Within r2SCAN+rVV10, K3PuSe4 (P2/c) is found to have a volume of the unit cell of 505.1 Å³, a number of formula units Z of 2 and a volume per atom of 31.57 Å³. Within LAK, Bi2GaIn (P-4m2, #115) is found to have a volume of the unit cell of 153.8 Å³ and a number of formula units Z of 1. Within rev-vdW-DF2, TiOF (P4/mmm, #123) is found to have a volume of the unit cell of 32.25 Å³, a number of formula units Z of 1 and a volume per atom of 10.75 Å³. rock-salt ThN (Fm-3m, #225) was studied in DFT-r2SCAN, where its volume of the unit cell (Z = 4) equals 138.2 Å³. Within MACE-MPA-0 (machine-learned potential), B27 FeB is found to have a volume of the unit cell (8 atoms) of 62.45 Å³ and a volume per atom of 7.807 Å³. NbBiPb2O6 (P4/mmm, #123) was studied in SevenNet-0 (machine-learned potential), where its volume of the unit cell (10 atoms) equals 158.1 Å³. IrRhO4 (Cmmm, #65) was studied in DFT-PBE, where its volume of the unit cell equals 129.8 Å³, its number of atoms in the cell equals 12 and its volume per atom equals 10.81 Å³. Ge4Si3C (P3m1, #156) was studied in DFT (LDA), where its volume of the unit cell (Z = 1) equals 146.2 Å³. W3Ta2CN4 (P3m1, #156) was studied in AM05, where its volume of the unit cell equals 102.6 Å³ and its number of formula units Z equals 1. InCd2NaS4 (Cm, #8) was studied in MACE-MPA-0 (machine-learned potential), where its volume of the unit cell equals 430.5 Å³ and its number of formula units Z equals 2. Within r2SCAN+rVV10, V2NaO2F5 (I4/mmm, #139) is found to have a volume of the unit cell (Z = 2) of 229.6 Å³ and a volume per atom of 11.48 Å³. Sr2AuO2Cl (R-3m) was studied in SevenNet-l3i5 (machine-learned potential), where its volume of the unit cell (hexagonal axes) equals 408.3 Å³ and its number of atoms in the cell equals 18. Within r2SCAN+rVV10, Al2Os2Ru3FeMgSi7 (P-1, #2) is found to have a volume of the unit cell of 437.4 Å³ and a number of atoms in the cell of 32. Within DFT-PBEsol, SnCu2Pd2 (C2/m, #12) is found to have a volume of the unit cell of 145.0 Å³ and a number of atoms in the cell of 10. Within DFT-r2SCAN, L10 NiPd (P4/mmm) is found to have a volume of the unit cell (Z = 1) of 25.85 Å³. CrAl3Zn2O8 (R-3m, #166) was studied in DFT-r2SCAN, where its volume of the unit cell (hexagonal axes) equals 404.9 Å³ and its number of formula units Z equals 3. Within r2SCAN+rVV10, CaBiO2I (I4mm) is found to have a volume of the unit cell (Z = 2) of 210.3 Å³. zinc-blende BP was studied in DFT-PBE, where its volume of the unit cell equals 94.00 Å³ and its number of formula units Z equals 4. TiW3 (Cmmm) was studied in EAM (force field), where its volume of the unit cell (8 atoms) equals 130.2 Å³ and its volume per atom equals 16.28 Å³. Within DFT-r2SCAN, BaRhIn (C2/m) is found to have a volume of the unit cell (Z = 4) of 341.8 Å³ and a volume per atom of 28.48 Å³. Within DFT-r2SCAN, ScMgLiTeSe2 (R3m, #160) is found to have a volume of the unit cell (hexagonal axes) of 438.7 Å³, a number of atoms in the cell of 18 and a volume per atom of 24.37 Å³. Pt2TiSSe5 (P3m1, #156) was studied in r2SCAN+D3(BJ), where its volume of the unit cell equals 191.1 Å³, its number of atoms in the cell equals 9 and its volume per atom equals 21.24 Å³. PdPt2Sr4 (R-3m, #166) was studied in r2SCAN+SOC, where its volume of the unit cell (hexagonal axes, Z = 3) equals 593.4 Å³ and its volume per atom equals 28.26 Å³. Zr2SSe2Te (Cm, #8) was studied in HSE06+D3(BJ), where its volume of the unit cell equals 295.6 Å³, its number of formula units Z equals 2 and its volume per atom equals 24.63 Å³.